Simulation summary

formula, space group, theory, result
In2Ga3N5, I-4m2, HSE06, unit-cell volume 258.0 Å³; number of formula units Z 2
NaRhH3, Cmcm, r²SCAN, cell volume 183.6 Å³; number of atoms in the cell 20
SrPbTi2O6 (strontium lead titanium oxide), I4mm, GGA-PBE, conventional cell volume 262.7 Å³; number of atoms in the cell 20
La4Zn4Mg3In, Pm, PET-OMat-S (machine-learned potential), unit cell volume (Z = 1) 307.4 Å³; volume per atom 25.61 Å³